Calculations on YGaSe3 [R3m] with r2SCAN+rVV10 yield a magnetic moment of 0.0 μB/atom.